| compound | space group | system | theory | lowest optical phonon at the zone centre (negative if imaginary) [cm⁻¹] |
|---|---|---|---|---|
| SnSe2 | R-3m | at 4.5 GPa | vdW-DF3-opt1 | 107.7 |
| Zr2S | #194 | -0.75% uniaxial strain along [0001] | DFT (PBEsol) | 78.77 |